DFT results

tetragonal AgTmTe2 / r²SCAN (remark: signs depend on the cell's orientation) / second-harmonic generation coefficient d14: -3.26 pm/V
MoSbO5 (P21/c), no spin / r2SCAN+rVV10 / crystallographic density Dx: 6.17 g/cm³ / cohesive energy per atom: 5.07 eV per atom / electronic density of states at the Fermi level N(EF): 0.293 per eV per atom
Ir5Ba2B4 (No. 69) / r²SCAN / abs. cross section per particle volume (small sphere in water, 400–700 nm): 15 μm²/μm³ / abs. cross section per particle volume (small sphere in water, 700–1350 nm): 4.6 μm²/μm³
CoIrV6 (No. 139) / rMS-RPBEl (remark: doubtful: it includes the strain energy of another functional's geometry) / formation energy per atom: -0.3 eV per atom